Crystal  Space group  Method  Result
La3Ti2AlO9  P4/mmm  PET-MAD-S 1.6 (machine-learned potential)  conventional cell volume (Z = 1) 175.8 Å³
Cu2SiSe3  Cmc2_1  DFT-r2SCAN  cell volume (24 atoms) 496.6 Å³
La4Bi3Te  Cmmm  PET-OMAD-S (machine-learned potential)  volume of the unit cell 562.5 Å³; number of formula units Z 2
NbV3Pt6Zn2  I4mm  DFT-r2SCAN  unit cell volume (24 atoms) 346.4 Å³; volume per atom 14.43 Å³
Sc2Ta7O2  I4/mmm  DFT-r2SCAN  unit cell volume 346.9 Å³; number of formula units Z 2
LiTaFeSn  F-43m  MACE-MPA-0 (machine-learned potential)  conventional cell volume 226.4 Å³; number of atoms in the cell 16
TiNi3GeSi3  Pm  DFT-r2SCAN  unit cell volume 105.3 Å³; number of formula units Z 1
CsBeF3  Pnma  r2SCAN+rVV10  unit cell volume (Z = 4) 349.6 Å³; volume per atom 17.48 Å³
Li6MgI8  Fm-3m  DFT-PBE  volume of the unit cell (60 atoms) 1786 Å³
Pt4Se7Te  Cm  DFT-PBEsol  conventional cell volume 489.4 Å³; number of atoms in the cell 24
MgSc2HfO6  R-3  DFT-HSE06  unit-cell volume (hexagonal axes, 30 atoms) 362.4 Å³
HfRuFeGe  F-43m  SevenNet-0 (machine-learned potential)  unit cell volume (16 atoms) 230.9 Å³